DFT results

tetragonal V3Rh2 (110) [I4/mmm], 8.3 Å thick film by HISS → work function 4.7 eV
tetragonal V3Cr2 (110) [I4/mmm] by r²SCAN → work function 4.7 eV
TaPd2 [Immm], (110) surface, ending in TaPd2 over TaPd2 by r²SCAN → work function 4.8 eV
inverse Heusler Fe2CoGe (111), terminated by half a layer of Fe over Ge by r²SCAN → work function 4.2 eV
orthorhombic ZrAuZnSn (111) [Pmmm], terminated by ZrAuZnSn over ZrAuZnSn by r²SCAN → work function 4.1 eV
orthorhombic Y2PdSi3 (001) [Fmmm], terminated by PdSi over 2 Si by r²SCAN → work function 4.9 eV
rhombohedral Ni2CuSn4 (10-11) [R-3m], 10.7 Å thick film by LDA → work function 4.6 eV
tetragonal FeNi8 (100) [I4/mmm], terminated by 3 Ni over FeNi2 by r²SCAN → work function 4.4 eV
tetragonal Pd3Ge (100) [I4/mcm] by r²SCAN → work function 4.4 eV
SrAu2AgZn2 [P-3m1], (10-10) surface, 7.7 Å film by r²SCAN → work function 4.3 eV
TiPdNiAu [I-4m2], (100) surface, 7.7 Å film by GGA-PBEsol → work function 4.6 eV
Cr2GeS4 [Fd-3m], (110) surface, ending in half a plane of S over CrGeS2 by r²SCAN → work function 5.4 eV